DFT results

* Ba5Ge4 (C2/m): r²SCAN unit cell volume 627.3 Å³, number of atoms in the cell 18, volume per atom 34.85 Å³
* Na2HgPb (Cmcm, #63): r2SCAN+rVV10 unit cell volume (16 atoms) 445.8 Å³
* Ba2ZrTiO6 (Fm-3m, #225): MACE-MPA-0 (machine-learned potential) unit cell volume (40 atoms) 568.6 Å³
* CaF2-type platinum dialuminide: r²SCAN unit cell volume 205.8 Å³, number of atoms in the cell 12
* NbCoSn (P-62m, #189): r²SCAN unit cell volume 146.0 Å³, number of formula units Z 3, volume per atom 16.22 Å³
* Nb2CP (P63/mmc, #194): GGA-PBEsol unit cell volume 106.6 Å³, number of atoms in the cell 8
* LiLuI2Br2 (P2/c, #13): r2SCAN+rVV10 unit cell volume (12 atoms) 391.0 Å³
* MgCuAs (P4/nmm, #129): HSE06 unit cell volume (Z = 2) 99.48 Å³
* CsSn2Br5 (I4/mcm, #140): HSE06+D3 unit cell volume 1045 Å³, number of formula units Z 4, volume per atom 32.67 Å³
* La5Ru3Ga2 (I213, #199): r²SCAN unit cell volume 970.8 Å³, number of formula units Z 4, volume per atom 24.27 Å³
* Ta2GaB (P63/mmc, #194): HSE06 unit cell volume 118.8 Å³, number of formula units Z 2
* DyY9FeIn3 (P63/mmc, #194): GGA-PBE unit cell volume (28 atoms) 795.2 Å³
* Fe2CoSi (P4/nmm, #129): r²SCAN unit cell volume 87.20 Å³, number of formula units Z 2, volume per atom 10.90 Å³
* Al2RuVO6 (R3, #146): r2SCAN+U unit cell volume (hexagonal axes) 285.3 Å³, number of formula units Z 3
* NaLiZnSe2 (P3m1): LDA unit cell volume (Z = 1) 99.24 Å³, volume per atom 19.85 Å³
* TlPt2Se3 (P-3m1, #164): GGA-PBE unit cell volume 304.2 Å³, number of atoms in the cell 12